DFT results

compound, space group, method, volume per atom [Å³/atom]
SrLa₆Mn₄Fe₃GaO₂₄, "R3, no. 146", HSE, 11.6